r2SCAN gives CsBaCo2O6 [P4/nmm] a unit-cell volume (Z = 2) of 260.0 Å³.
N12 gives LiZnAs [P4/nmm] a cell volume (Z = 2) of 99.13 Å³.
vdW-DF2 predicts that Ti4FeRu3Al8 [P-43m] has a unit-cell volume (Z = 1) of 238.4 Å³ and a volume per atom of 14.90 Å³.
PBEsol predicts that CeIrCoO6 [P312] has a conventional cell volume (Z = 1) of 105.4 Å³ and a volume per atom of 11.71 Å³.
rev-vdW-DF2 predicts that AgSnF₇ [P-1] has a unit cell volume (9 atoms) of 132.0 Å³ and a volume per atom of 14.67 Å³.
r²SCAN-L gives YCu₂Sn [Fm-3m] a volume of the unit cell (16 atoms) of 289.2 Å³.
r2SCAN predicts that Tm6RuO12 [R-3] has a unit cell volume (hexagonal axes) of 725.0 Å³, a number of atoms in the cell of 57 and a volume per atom of 12.72 Å³.
SevenNet-l3i5 (machine-learned potential) gives Pt₂Co₄NiAl₇ [Pm] a cell volume V (Z = 1) of 176.1 Å³.
HSE12 predicts that RuNi2Pt2Pd [I-4m2] (remark: doubtful: the cells may be in different spin or electronic states, so their differences needn't come from the stated change) has a unit cell volume (Z = 4) of 338.6 Å³ and a volume per atom of 14.11 Å³.
r²SCAN+U gives RbNaPuF₆ [P-31c] a volume of the unit cell (18 atoms) of 365.0 Å³.
r²SCAN+rVV10 predicts that Ba₂Cu₂SbAs [P-6m2] has a unit cell volume of 160.5 Å³, a number of formula units Z of 1 and a volume per atom of 26.75 Å³.
r2SCAN gives Ti₃NiS₆ [R-3] a cell volume V (hexagonal axes) of 507.5 Å³ and a number of formula units Z of 3.